At the r²SCAN+rVV10 level, ordered Cs0.5Li0.5GaI4 [No. 148] shows a mean atomic volume of 39 A^3/atom.
According to r2SCAN, Na2SiN2 [No. 72] has a bandgap (r2SCAN, SOC not included) of 2.88 eV.